{"compound": "Li2B4O7", "space_group": "I41cd", "system": "temperature: 300", "method": "r2SCAN", "lattice thermal conductivity along c at 300 K by the Boltzmann equation in r2SCAN [W/(m K)]": 2.24}
{"compound": "rhombohedral GaGe₂AsTe₆", "space_group": "#146", "system": "temperature: 300", "method": "r2SCAN+rVV10", "lattice thermal conductivity along c at 300 K by the Boltzmann equation in r2SCAN [W/(m K)]": 0.66}
{"compound": "rhombohedral CsRb₂TlRe₄Te₁₀", "space_group": "#146", "system": "temperature: 300", "method": "r2SCAN+rVV10", "lattice thermal conductivity along c at 300 K by the Boltzmann equation in r2SCAN [W/(m K)]": 0.16}
{"compound": "hexagonal thallium(I) arsenate (Tl₃AsO₄)", "space_group": "#173", "system": "temperature: 300", "method": "r2SCAN", "lattice thermal conductivity along c at 300 K by the Boltzmann equation in r2SCAN [W/(m K)]": 0.97}
{"compound": "Li2PtO3", "space_group": "Fddd", "system": "temperature: 300", "method": "r2SCAN", "lattice thermal conductivity along c at 300 K by the Boltzmann equation in r2SCAN [W/(m K)]": 4.17}